Computed values

Sc3IrC4 [C2/m] / r2SCAN with spin–orbit coupling (remark: The undoped crystal's own electrons and holes change the coefficient by 10 μV/K or more up to 10²¹ per cm³ at 300 K, up to 10²¹ at 600 K and up to 10²¹ at 900 K, and the second set's often at heavier doping and lower temperature too. Those values hang on the overlap, and on giving electrons and holes the same relaxation time. r2SCAN can close a real gap) / largest principal value of the undoped σ/τ tensor at room temperature 120 ×10¹⁸ per Ω m s / largest principal value of the undoped σ/τ tensor at 600 K 130 ×10¹⁸ per Ω m s / largest principal value of the undoped σ/τ tensor at 900 K 140 ×10¹⁸ per Ω m s / second-largest principal value of intrinsic σ/τ at room temperature 49 ×10¹⁸ per Ω m s / second-largest principal value of intrinsic σ/τ at 600 K 58 ×10¹⁸ per Ω m s / second-largest principal value of intrinsic σ/τ at 900 K 69 ×10¹⁸ per Ω m s
KCaInCl₄ [I4mm] / r2SCAN+rVV10 / size of the Ca NMR quadrupolar coupling CQ 0.539 MHz / position of the highest-frequency peak in the calcium NQR spectrum 0.116 MHz / Vzz at the In nucleus -11.2 ×10²¹ V/m² / (Vxx − Vyy)/Vzz at the In site 0.00 / size of the In NMR quadrupolar coupling CQ 208 MHz / position of the highest-frequency peak in the indium NQR spectrum 34.7 MHz
β-TaON [P2₁/c], N vacancy (VN) / r2SCAN with HSE06 band edges (remark: further charges may be stable) / E_ZPL (hole capture, initial charge +1) 1.71 eV / E_rel (h⁺ capture at q = +1) 0.55 eV / average phonon energy ⟨ħω⟩ for hole trapping at a defect of charge +1 55 meV / lower bound on the Huang–Rhys factor S for hole capture in charge state +1 10.0 / classical barrier for nonradiative hole capture in charge state +1 0.60 eV / emission maximum assuming radiative hole capture by a center of charge +1 1.16 eV
In4As3P [Pmm2] / r2SCAN with spin–orbit coupling (remark: The undoped crystal's own electrons and holes change the coefficient by 10 μV/K or more up to 10¹⁸ per cm³ at 600 K and up to 10¹⁹ at 900 K, and the second set's often at heavier doping and lower temperature too. Those values, of which some even have their sign reversed, hang on the gap, and on giving electrons and holes the same relaxation time. r2SCAN usually makes a gap too narrow. HSE06 gives these bands a gap of 0.59 eV) / thermopower S (undoped, a direction, 600 K) -179 uV/K / thermopower S (undoped, a direction, 900 K) -118 uV/K
Bi₂(SeO₃)₃ [P2₁/c] / r2SCAN / E above hull 0.0 meV/atom / cohesion energy 3.75 eV/atom / density 6.07 g cm⁻³ / SOC-corrected formation energy -0.975 eV/atom; vs experiment: Bi2(SeO3)3 (phase not stated): formation enthalpy -1404.6 kJ/mol (polycrystal, 298.15 K, solution calorimetry)
Cu₂CdGeSe₂S₂ [Fmm2] / r2SCAN with spin–orbit coupling (remark: The undoped crystal's own electrons and holes change the coefficient by 10 μV/K or more up to 10¹⁸ per cm³ at 600 K and up to 10¹⁹ at 900 K, and the second set's often at heavier doping and lower temperature too. Those values, of which some even have their sign reversed, hang on the gap, and on giving electrons and holes the same relaxation time. r2SCAN usually makes a gap too narrow. HSE06 gives these bands a gap of 1.19 eV) / Seebeck coefficient along c at zero doping and T = 300 K -632 uV/K / Seebeck coefficient along c at zero doping and T = 600 K -296 uV/K / Seebeck coefficient along c at zero doping and T = 900 K -197 uV/K
FeInAlF₆ [C2] / r2SCAN+U and HSE06 / static dielectric constant κ 12.5
RbLiBiF₆ [P3̄1c] / r2SCAN / Vzz at the F nucleus 10.8 ×10²¹ V/m² / (Vxx − Vyy)/Vzz at the F site 0.12
Mn5S8 [F-43m] / r2SCAN / net spin moment 0.69 μB per atom
Fr₂TlScBr₆ [Fm3̄m] / r2SCAN+rVV10 shifted to the HSE06 gap / absorption threshold for vertical transitions at α = 10 μm⁻¹ 4.78 eV / α at 589 nm (direct transitions only) 0.00 per μm / ideal solar cell efficiency for a 0.5 μm thick absorber with direct absorption only 0.0 %
Mg₅MnI₁₂ [C2/m] / r2SCAN+U+rVV10 / dNN(Mg–I) 2.92 Å / dNN(Mn–I) 2.92 Å
Zn₈S₄Se₃Te [Pmm2], neutral Se-on-S antisite defect (SeS) (site 2 of 2), 32-atom supercell / DD-RSH-CAM / computed width of the largest electronic gap close to EF 2.356 eV / computed highest occupied to lowest unoccupied eigenvalue gap 2.356 eV